Formula; Symmetry; Case; Method; Remark; Specific surface energy [J/m²]
Na2UTe2O10; C2/m; (001)-oriented surface, top layer O, then Te; r2SCAN meta-GGA; -; 0.72
KY2CuSe4; Cmcm; (011)-oriented surface; r2SCAN+rVV10; -; 0.68
Mn3B4; Immm; (121)-oriented surface; r2SCAN meta-GGA; -; 2.21
InSb(P2O7)2; Pna2_1; (001)-oriented surface; r2SCAN meta-GGA; may be polar; 1.05
SrMg2Pt; Cmcm; (001)-oriented surface, top layer Mg, then SrPt; r2SCAN meta-GGA; -; 0.75
W3Cr; Fm-3m; (110)-oriented surface, 6.5 Å film; vdW-DF-cx; doubtful: it includes the strain energy of another functional's geometry; 3.85
KMoSbO5; P2_1/c; (120)-oriented surface; r2SCAN+rVV10; -; 0.41
Nb3C2; Fddd; (010) surface; r2SCAN meta-GGA; -; 2.18